First-principles data

Compound	Method	Remark	Vibrational entropy (300 K) [k_B per atom]	Zero-point energy [meV/atom]
amorphous Sb37Ge31Se32	r²SCAN+rVV10	a learned potential made the glass	5.12	23.9
amorphous Ge–As–Se (29 at.% Ge, 30 at.% As and 41 at.% Se)	r²SCAN+rVV10	a learned potential made the glass	4.67	28.3
amorphous silicon phosphorus yttrium oxide (P/(Si+P+Y) = 0.3, Y/(Si+P+Y) = 0.08)	r²SCAN+rVV10	a learned potential made the glass	1.79	103
amorphous titanium magnesium oxide (Mg/(Ti+Mg) = 0.38)	r²SCAN+rVV10	a learned potential made the glass	2.01	74.5